At the r²SCAN level, Ti4NbZn (space group #12) shows an energy above hull of 46 meV/atom, a cohesive energy of 4.48 eV/atom, a states at Fermi level of 0.96 per eV per atom, an unenhanced Sommerfeld coefficient of 13.62 mJ/(mol K²) and a density of 5.82 g/cm³.
According to r²SCAN, Ag2GaAl6 (space group #71) has an energy above hull of 87 meV/atom, a cohesive energy of 3.28 eV/atom, a states at Fermi level of 0.37 per eV per atom, an unenhanced Sommerfeld coefficient of 7.92 mJ/(mol K²) and a density of 4.99 g/cm³.
According to r²SCAN, Sc4CoNi2 (space group #166) has an energy above hull of 55 meV/atom, a cohesive energy of 4.62 eV/atom, a states at Fermi level of 0.50 per eV per atom, an unenhanced Sommerfeld coefficient of 8.19 mJ/(mol K²) and a density of 4.86 g/cm³.
At the r²SCAN+rVV10 level, Tl2MnV2Se6 (space group #12) shows an energy above hull of 37 meV/atom, a cohesive energy of 3.87 eV/atom, a states at Fermi level of 0.33 per eV per atom, an unenhanced Sommerfeld coefficient of 8.7 mJ/(mol K²), a density of 6.48 g/cm³ and a formation energy with spin-orbit coupling of -0.729 eV/atom.
According to r²SCAN, BaPtAuIn (space group #160) has an energy above hull of 76 meV/atom, a cohesive energy of 4.11 eV/atom, a states at Fermi level of 0.48 per eV per atom, an unenhanced Sommerfeld coefficient of 4.48 mJ/(mol K²), a density of 10.01 g/cm³ and a formation energy with spin-orbit coupling of -0.704 eV/atom.
At the r²SCAN level, Ca8Au2In (space group #12) shows an energy above hull of 56 meV/atom, a cohesive energy of 2.80 eV/atom, a states at Fermi level of 0.58 per eV per atom, an unenhanced Sommerfeld coefficient of 15.1 mJ/(mol K²), a density of 3.87 g/cm³ and a formation energy with spin-orbit coupling of -0.462 eV/atom.
At the r²SCAN level, BaAuSi (space group #198) shows an energy above hull of 13 meV/atom, a cohesive energy of 4.07 eV/atom, a states at Fermi level of 0.34 per eV per atom, an unenhanced Sommerfeld coefficient of 2.40 mJ/(mol K²), a density of 7.57 g/cm³ and a formation energy with spin-orbit coupling of -0.719 eV/atom.
According to r²SCAN, Ti2Te2S (space group #11) has an energy above hull of 47 meV/atom, a cohesive energy of 4.48 eV/atom, a states at Fermi level of 0.44 per eV per atom, an unenhanced Sommerfeld coefficient of 5.15 mJ/(mol K²), a density of 5.42 g/cm³ and a formation energy with spin-orbit coupling of -1.104 eV/atom.